OZn, Cu-H pair (Cu$_\text{Zn}$–H$_\text{i}$) / hybrid DFT (HSE06) / binding energy (E$_{F}$ at the VBM, positive = bound): 0.26 eV / binding energy (E$_{F}$ at midgap, positive = bound): 0.46 eV / binding energy (E$_{F}$ at the CBM, positive = bound): 1.29 eV / binding energy (neutral defects, positive = bound): 1.29 eV
AlN, Mg-vacancy pair (MgAl–VAl) / PBE0 (remark: Mg_Al–v_Al(-4) may not be converged; Mg_Al–v_Al can rearrange into a lower defect; v_Al can rearrange into a lower defect) / binding energy ((Mg$_\text{Al}$–V$_\text{Al}$)′′′′ formed from Mg$_\text{Al}$′ + V$_\text{Al}$′′′, positive = bound): -1.35 eV